First-principles data

Within phonons at Γ and the response to a field (r2SCAN+rVV10), monoclinic TlGaSe$_{3}$ (space group #14) is found to have a static relative permittivity supplied to AMSET of 17.4 and an effective polar-mode energy E$_{po}$ of 9 meV.

Mg3ZnTe4 (space group I-42m) (temperature: 900, bands: hse06, carriers: holes, doping: 19) was studied in phonons at Γ and the response to a field (r2SCAN), where its static relative permittivity supplied to AMSET equals 8.0 and its effective polar-mode energy E$_{po}$ equals 31 meV.

Within phonons at Γ and the response to a field (r2SCAN+rVV10), rhombohedral Ag$_{2}$SnCl$_{6}$ (space group #148) is found to have a static relative permittivity supplied to AMSET of 6.2 and an effective polar-mode energy E$_{po}$ of 22 meV.

triclinic Ge$_{4}$SeS$_{3}$ (space group #2) was studied in phonons at Γ and the response to a field (r2SCAN+rVV10), where its static relative permittivity supplied to AMSET equals 18.4 and its effective polar-mode energy E$_{po}$ equals 33 meV.

Within phonons at Γ and the response to a field (r2SCAN+rVV10), Cs2PdC2 (space group P-3m1) (temperature: 600, bands: hse06, carriers: electrons, doping: 19) is found to have a static relative permittivity supplied to AMSET of 13.3 and an effective polar-mode energy E$_{po}$ of 12 meV.

monoclinic La(CN$_{2}$)Br (space group #11) was studied in phonons at Γ and the response to a field (r2SCAN), where its static relative permittivity supplied to AMSET equals 14.2 and its effective polar-mode energy E$_{po}$ equals 35 meV.

Within phonons at Γ and the response to a field (r2SCAN+rVV10), monoclinic GeSiTe$_{3}$ (space group #5) (temperature: 600, bands: hse06, carriers: electrons, doping: 19) is found to have a static relative permittivity supplied to AMSET of 10.5 and an effective polar-mode energy E$_{po}$ of 18 meV.

tetragonal Ag$_{2}$CdGeSe$_{4}$ (space group #82) (temperature: 600, bands: hse06, carriers: electrons, doping: 19) was studied in phonons at Γ and the response to a field (r2SCAN), where its static relative permittivity supplied to AMSET equals 11.5 and its effective polar-mode energy E$_{po}$ equals 20 meV.